Computed values

formula; space group; functional; result
YFe2SiC; Cmcm; r²SCAN; "modulus of rigidity 84 GPa; modulus of elasticity 210 GPa"
Fe4NiRh3; I4/mmm; r²SCAN; "modulus of rigidity 65.8 GPa; modulus of elasticity 178 GPa; Poisson's ratio 0.36; density ρ 9.44 g/cm³; hydrostatic bulk modulus 205 GPa; elastic anisotropy index Aᵁ 2.8"
ScZrTi2Sb2; I4mm; r²SCAN; "modulus of rigidity 55.5 GPa; modulus of elasticity 142 GPa; Poisson's ratio 0.28; density ρ 6.31 g/cm³; hydrostatic bulk modulus 106 GPa; elastic anisotropy index Aᵁ 0.96"
ScAgIn; P-62m; r²SCAN; "modulus of rigidity 29 GPa; modulus of elasticity 78 GPa"